DFT results

| Crystal | Space group | System | Method | Remark | Result |
|---|---|---|---|---|---|
| Ni10Mn | C2/m | +1.2% uniaxial strain along [010] | PBEsol | - | net magnetization 0.83 μB/atom |
| marcasite iron disulfide | - | vacancy on the Fe sublattice, in the growth that favours it most | r²SCAN with HSE06 band edges | further charges may be stable | formation energy with the Fermi level at midgap 1.19 eV |